Simulation summary

Pt3Cd4 in C2/m was studied in DFT-r2SCAN, where its unit cell volume equals 285.2 Å³ and its number of atoms in the cell equals 14. NbPd2Au in R-3m was studied in DFT-r2SCAN, where its unit cell volume (hexagonal axes, 12 atoms) equals 195.5 Å³.